DFT results

compound & symmetry & system & functional & remark & result \\
\hline
As3AuPt4Sr2 & P-4m2, no. 115 & - & r2SCAN meta-GGA & - & Re εr at 633 nm wavelength 4.5; imaginary permittivity ε″ at 633 nm 16 \\
Ca3GaP & Pnma, no. 62 & - & r2SCAN+rVV10 & - & volume-normalized absorption cross section of a small nanosphere in water (400–700 nm) 25 μm²/μm³; volume-normalized absorption cross section of a small nanosphere in water (700–1350 nm) 8.8 μm²/μm³ \\
Cu2PdZn6 & P-62m, no. 189 & - & r2SCAN meta-GGA & - & elastic tensor component C11 201 GPa; elastic tensor component C12 105 GPa; elastic tensor component C13 78.3 GPa; elastic tensor component C33 183 GPa; elastic tensor component C44 13.9 GPa \\
CuO3Ta & Pnma, no. 62 & conduction electrons & r2SCAN+SOC & The undoped crystal's own electrons and holes change the coefficient by 10 μV/K or more up to 10¹⁹ per cm³ at 900 K, and the second set's often at heavier doping and lower temperature too. Those values hang on the gap, and on giving electrons and holes the same relaxation time. r2SCAN usually makes a gap too narrow. HSE06 gives these bands a gap of 2.03 eV & Seebeck coefficient at 900 K and a carrier concentration of 1e+18 cm⁻³ -551 uV/K; Seebeck coefficient at 900 K and a carrier concentration of 1e+19 cm⁻³ -530 uV/K; Seebeck coefficient at 900 K and a carrier concentration of 1e+20 cm⁻³ -365 uV/K; Seebeck coefficient at 900 K and a carrier concentration of 1e+21 cm⁻³ -176 uV/K \\
Y2AuSn & Amm2 & - & r2SCAN meta-GGA & - & calculated bandgap energy 0.0 eV \\
PrMg2(111)/Ir3Si(101) junction & - & - & r2SCAN+rVV10 & - & ideal work of separation (W_sep) 3.70 J m-2; minimum atom–atom distance between film and substrate 2.63 Å; contact potential difference (CPD) -1.92 eV \\
O12Y4Zr3(01-1) & P-1, no. 2 & terminated by 2 O over O, from the bulk band edges & HSE06 hybrid DFT & - & surface ionization potential (IP) 7.5 eV \\
Cu2GeMgSe4 & I-42m, no. 121 & - & r2SCAN+SOC & The undoped crystal's own electrons and holes change the coefficient by 10 μV/K or more up to 10¹⁸ per cm³ at 600 K and up to 10¹⁹ at 900 K, and the second set's often at heavier doping and lower temperature too. Those values, of which some even have their sign reversed, hang on the gap, and on giving electrons and holes the same relaxation time. r2SCAN usually makes a gap too narrow. HSE06 gives these bands a gap of 1.15 eV & intrinsic thermopower at room temperature with a scattering rate proportional to the density of states -704 uV/K; intrinsic thermopower at 600 K with a scattering rate proportional to the density of states -336 uV/K; intrinsic thermopower at 900 K with a scattering rate proportional to the density of states -216 uV/K \\
O9Se3Zn & Cc, no. 9 & - & r2SCAN meta-GGA & - & average volume per atom 15 A^3/atom \\
Ag4MgZn2 & I4/mmm, no. 139 & - & r2SCAN meta-GGA & - & Re εr at 633 nm wavelength -25; imaginary permittivity ε″ at 633 nm 17 \\
Ba3SeTe2 & Immm, no. 71 & conduction electrons & r2SCAN+SOC & - & peak thermoelectric power factor per relaxation time at room temperature 10 ×10¹⁰ W/(m K² s); peak thermoelectric power factor per relaxation time at 600 K 27 ×10¹⁰ W/(m K² s); peak thermoelectric power factor per relaxation time at 900 K 47 ×10¹⁰ W/(m K² s) \\
IMgPuSb & R-3m, no. 166 & - & r2SCAN+rVV10 & - & E_form -0.9 eV/atom \\